{"compound": "Ba₆Ge₂O", "space_group": "#14", "method": "r2SCAN meta-GGA", "unit cell volume [Å³]": 682.0, "number of formula units Z": 2}
{"compound": "AlRbSiO₄", "space_group": "#173", "method": "PET-OMAD-S+D3(BJ) (machine-learned potential)", "unit cell volume [Å³]": 205.8, "number of formula units Z": 2}
{"compound": "IrRu₂W", "space_group": "#40", "method": "r2SCAN meta-GGA", "conventional cell volume [Å³]": 226.4, "number of formula units Z": 4, "volume per atom [Å³]": 14.15}
{"compound": "MgCdZn2Te4", "space_group": "P-42m", "method": "DFT (PBEsol)", "conventional cell volume (8 atoms) [Å³]": 245.9, "volume per atom [Å³]": 30.74}